compound & functional & remark & index of refraction (n) for 633 nm light \\
\hline
amorphous Si95H5 at 2.243 g/cm³ & r²SCAN with HSE06's shift & a learned potential made the glass; this method failed a lab check: refractive index & 4.220 \\
a-In0.75Sn0.25O1.625 & r²SCAN with HSE06's shift & a learned potential made the glass & 2.142 \\
amorphous Ga52Zn27Sn16In5 oxide & r²SCAN with HSE06's shift & a learned potential made the glass & 1.972 \\
a-ZnO-Ga2O3-SnO2 (32.6 mol% SnO2 and 16.3 mol% Ga2O3, balance ZnO) & r²SCAN with HSE06's shift & a learned potential made the glass & 2.010 \\